crystal, symmetry, system, functional, result
La2Co2NiPt, Pmma, "Pmma ordering, 0% unlike pairs", r2SCAN meta-GGA, lattice constant a 4.062 Å; lattice constant b 8.235 Å; lattice constant c 7.364 Å; density 8.756 g/cm³; mean distance to the nearest neighbour 2.590 Å
Au2AgIn2Sn, R3m, biaxially strained by -3.6% in the (0001) plane, r2SCAN meta-GGA, lattice constant a 4.438 Å; lattice constant c 23.77 Å; density 10.45 g/cm³; mean distance to the nearest neighbour 2.768 Å; shortest distance from Sn to its first shell of neighbours 2.820 Å; longest distance from Sn to its first shell of neighbours 3.418 Å
V5MoSi2, P-4m2, "Ti substituting for V (site 1 of 2), 1 in 20", r2SCAN meta-GGA, lattice constant a 4.719 Å; lattice constant c 4.735 Å; mean distance from the doped site to its 14 nearest neighbours 2.766 Å; change in volume per atom 0.798 %
NaBi3O4Br2, Amm2, -, r2SCAN meta-GGA, lattice constant a 5.562 Å; lattice constant b 5.571 Å; lattice constant c 12.69 Å